Calculated properties

Q: What does PET-OMat-S (machine-learned potential) give for MgPd₄O₈ [R3̄m]?
A: The volume of the conventional unit cell (hexagonal axes, Z = 3) is 504.4 Å³.

Q: What does rigid-ion Morse (force field) give for Ba₂SiGeO₆ [P2₁]?
A: The volume of the conventional unit cell (20 atoms) is 341.4 Å³ and the volume per atom is 17.07 Å³.

Task: estimate the PET-OMat-S (machine-learned potential) result for ZrRhAs [P4/nmm].
Answer: volume of the conventional unit cell 121.7 Å³ and number of formula units Z 2

Q: What does r²SCAN give for Pa2OsIr [Amm2]?
A: The volume of the conventional unit cell is 170.6 Å³ and the number of atoms in the cell is 8.